rhombohedral CdCN₂(112̄0)/orthorhombic CaNb₂O₄(010) heterointerface; r2SCAN+rVV10 with HSE06 band edges; valence offset (film less substrate) -2.08 eV; conduction offset (film less substrate) -0.58 eV
Rb₃Y(IO₃)₆ in P1̄; r²SCAN; electrons per atom (filled shells, Rb 4p) 6.0; band centre from the valence band top (filled shells, Rb 4p) -8.51 eV; electrons per atom (filled shells, Y 4d) 1.2; band centre from the valence band top (filled shells, Y 4d) -3.25 eV; electrons per atom (filled shells, I 5p) 2.2; band centre from the valence band top (filled shells, I 5p) -5.00 eV
NbVAs₂ in Pnma; r2SCAN with spin–orbit coupling; orbital moments (spins along a, Nb) 0.000 μB; orbital moments (spins along a, V) -0.017 μB; orbital moments (spins along c, Nb) -0.003 μB; orbital moments (spins along c, V) -0.018 μB
Al₂B₅N₆P in R3m, biaxial ε∥ = +1.5%, (0001) plane; PET-OMat-S (machine-learned potential); energy relative to the unstrained cell 5.920 meV/atom; mean in-plane stress, positive in tension 7.774 GPa
Ag7In in Fm-3m; r²SCAN; mean on site force constant (Ag) 71 N/m; mean on site force constant (In) 87 N/m
CdAlIO₆ in P3̄1c; r²SCAN; energy above hull 0.0 meV/atom; cohesive energy 3.98 eV/atom; density 5.70 g/cm³; formation energy with spin-orbit coupling -1.418 eV/atom
C₁₃H₁₆BF₂NO₃ in P1; r2SCAN+rVV10; electron mass (along a) 2.4 m_e
Rb2TlI3 in Immm; LDA; shear modulus (Hill average) 6.67 GPa; Young's modulus (Hill average) 17.71 GPa; Poisson's ratio (Hill average) 0.327; longitudinal speed of sound in a polycrystal 2.298 km/s; transverse speed of sound in a polycrystal 1.165 km/s
BaBi2O4 in C2/m; G0W0 with the Bethe-Salpeter equation (from r2SCAN); computed optical gap by G0W0 and the Bethe-Salpeter equation 3.85 eV; energy of the lowest direct exciton by G0W0 and the Bethe-Salpeter equation 3.87 eV; computed binding energy of the exciton that the optical gap counts 0.33 eV
Cd3SSe2 in P31m; PET-MAD-S 1.6 (machine-learned potential); formation energy -0.78 eV/atom
HgBeSe2 in I-42d; HSE; computed least direct gap 1.86 eV; computed band gap with spin-orbit coupling 1.76 eV
Ti₃VS₆ in R3̄; r²SCAN; bulk modulus 69 GPa
GaAlAsP in R3m; r²SCAN; bulk modulus 82 GPa
Fr₃CrH₆ in Fm3̄m; r2SCAN shifted to the HSE06 gap; refractive index at long wavelengths 1.82; electronic permittivity 3.33; refractive index at 589 nm 1.87; Abbe number 27; onset of direct absorption at 1 per μm 4.45 eV; computed onset above band gap 0.34 eV
tungsten trioxide in P2₁/c; r²SCAN; mean phonon frequency (W) 204 cm-1; mean phonon frequency (O) 472 cm-1
Mg₂CdZnS₄ in P4̄m2; r²SCAN; lowest optical phonon at the zone centre (negative if imaginary) 55.48 cm⁻¹; mean lattice thermal conductivity at 300 K 10.06 W/(m K); lattice thermal conductivity across the c axis at 300 K 11.63 W/(m K); lattice thermal conductivity along the c axis at 300 K 6.932 W/(m K); mean lattice thermal conductivity at 300 K with a single isotope of each element 10.44 W/(m K)
Rb2TlNbCl6 in I4/m; r2SCAN+rVV10; energy above hull 59 meV/atom; cohesive energy 3.65 eV/atom; density 3.67 g/cm³; formation energy with spin-orbit coupling -1.769 eV/atom
chromium nitride in I4/mmm, -1% strain applied along the [100] axis; r²SCAN; magnetic moment 0.00 μB/atom
NiPt₈ in I4/mmm; PBEsol+DMFT at 600 K with a fixed double counting; magnetic ions' share of the states at the poorer edge of the gap by DMFT, taken as 0 if there is no gap or a wide band sets it 0.00 %
Cs2Se3S2 in C2/m; HSE; computed band gap 0.00 eV
Sb₄O₄(SO₄)(OH)₂ in Pca2₁, small electron polaron; r²SCAN; trapping energy 1.10 eV; level below conduction band 3.01 eV; distortion energy 1.91 eV; hopping barrier 0.24 eV
NbRuPtGa in I-4m2; r²SCAN; interband ε2 (3 eV) 25; interband ε2 (5 eV) 11
amorphous Sb35Ge15Se50; r2SCAN with HSE06's shift (remark: a learned potential made the glass); refractive index at 1550 nm 3.812
cubic YNiBi(110) on top of TiO₂(110) [P4₂/mnm]; r2SCAN+rVV10; work of separation 1.57 J/m²; shortest distance across 2.11 Å; interface dipole -1.17 eV